Calculated properties

When Ba5AlMo2O11 in Pnma is calculated with r2SCAN+U, the minimum Al–O interatomic distance is 1.74 Å, the minimum Mo–O interatomic distance is 1.84 Å and the minimum Ba–O interatomic distance is 2.51 Å. When AgMg2GaTe4 in I-42m is calculated with HSE06 with spin-orbit coupling, the Eg,dir − Eg (HSE06+SOC) is 0.00 eV and the HSE06 energy gap without minus with spin-orbit interaction is 0.24 eV. When Hf2MnFeIr2Al2 in P-4m2 is calculated with DFT-PBEsol, the formation energy from the elements is -0.70 eV per atom. When Nb incorporated on the Ti sublattice in CaHfTi2O7 in P-1 (site 2i at 0.13 0.88 0.25) is calculated with r2SCAN with HSE06 band edges, the ZPL energy for hole capture by the 0 charge state is 3.87 eV, the reorganization energy for hole capture by the q = 0 defect is 0.73 eV, the mean phonon energy ħω for hole capture at q = 0 is 82 meV, the Huang–Rhys factor S (lower bound, hole capture, q = 0) is 8.8, the classical hole capture barrier (q = 0) is 3.40 eV and the emission maximum assuming radiative hole capture by a center of charge 0 is 3.14 eV. We ran DFT-HSE06 on BaSr3Ti4O12 in P4/mmm and found that its volume per atom is 12.0 Å³ per atom. When C18H28MnN6O2S2 in P-1 is calculated with r2SCAN+rVV10, the electron effective mass at 16° from the normal to the ac plane is 2.7 m_e, the effective electron mass at 15° to the c direction is 6.0 m_e and the electron effective mass at 9° from the normal to the bc plane is 29 m_e. We ran DFT-r2SCAN on Nb4MoGe3 in I4/mcm and found that its bulk modulus B is 201 GPa. We ran r2SCAN+rVV10 and r2SCAN on BaIn2Te4 in P4/nbm and found that its effective LO phonon energy ħω_LO is 18 meV. We ran r2SCAN+rVV10 on a dilute Mo dopant in indium monobismuthide (InBi) in P4/nmm (remark: it replaces In; with a chemical potential of -0.05 eV for the replaced atom) and found that its enthalpy of dissolution of the solute from its elemental form is 2.62 eV. When ordered Mg0.5Zn0.5S in P-4m2 is calculated with Boltzmann equation in r2SCAN, the wave-like tunneling fraction of the lattice thermal conductivity at 300 K from the Boltzmann transport equation with r2SCAN is 0.53 %, the anisotropy factor κ_lat(max)/κ_lat(min) at T = 300 K from the BTE with the r2SCAN meta-GGA is 1.26, the lattice thermal conductivity along the least conductive direction at 300 K (BTE, r2SCAN) is 15.03 W/m·K, the mean phonon Γ/ω at 300 K (r2SCAN BTE) is 0.96 % and the κl,avg at T = 300 K (r²SCAN) is 17.61 W/m·K. When Ti10Ge3Sb3 in P-62m is calculated with DFT-r2SCAN, the incompressibility K is 125 GPa. We ran DFT-HSE06 on Cd4HgSTe4 in R3m and found that its CBM effective mass is 0.08 m_e. When N incorporated on the O sublattice in Sr2BiScO6 in P2_1/c (site 4e at 0.33 0.21 0.04) is calculated with r2SCAN with HSE06 band edges, the ZPL energy for hole capture by the -1 charge state is 2.26 eV, the reorganization energy for hole capture by the q = -1 defect is 0.87 eV, the mean phonon energy ħω for hole capture at q = -1 is 53 meV, the Huang–Rhys factor S (lower bound, hole capture, q = -1) is 16.4, the classical hole capture barrier (q = -1) is 0.56 eV and the emission maximum assuming radiative hole capture by a center of charge -1 is 1.39 eV. When CaSnWO6 in P-31c is calculated with DFT-r2SCAN, the CBM effective mass is 0.91 m_e. We ran DFT-r2SCAN on Hf6MnP2 in P-62m and found that its magnetization M is 0.00 Bohr magnetons per atom. We ran DFT-HSE06 on Y6BiO12 in R-3 and found that its computed E_gap is 1.52 eV.